compound; symmetry; system; method; result
Ti2Al; P63/mmc; -; r²SCAN; "L* 78; colour parameter a* 2; b* coordinate in CIELAB colour space -1; colour coordinate C* (CIELAB) 2"
vulcanite CuTe; -; -; r²SCAN+rVV10; theoretical band gap E_g 0.00 eV
AgCaAsS4; I-4, No. 82; -; MACE-MPA-0 (machine-learned potential); minimum optical phonon frequency ω_min at the Γ point (imaginary modes negative) 48.76 1/cm
ScBiO3(100) slab; Pnma, No. 62; 8.8 Å thick; PET-OMAD-S (machine-learned potential); surface formation energy 0.92 J/m²